Computed values

At the r2SCAN level, Ba2Pd3P3 (Immm) shows a cell volume (Z = 4) of 665.0 Å³. According to PBEsol, spinel CdGa2O4 (Fd-3m, no. 227) has a volume of the unit cell of 644.3 Å³ and a number of atoms in the cell of 56. According to r2SCAN, Ti5NiN (Pnma, no. 62) has a volume of the unit cell (Z = 4) of 405.2 Å³. At the PBEsol level, CuPt-ordered InGaSb2 shows a volume of the unit cell (hexagonal axes, 12 atoms) of 379.3 Å³. At the PBE+U level, Zn2V3CoO8 (Cmc2_1, no. 36) shows a cell volume of 621.0 Å³, a number of atoms in the cell of 56 and a volume per atom of 11.09 Å³. At the PBE level, Ta3ZrNb2Sn2 (Pmm2, no. 25) shows a unit-cell volume (8 atoms) of 156.4 Å³. At the PBEsol level, Cu7Al (I4/mmm, no. 139) shows a unit-cell volume (16 atoms) of 188.3 Å³. According to PBEsol, LaCuSi3 (Fmm2) has a cell volume V of 345.5 Å³ and a number of atoms in the cell of 20.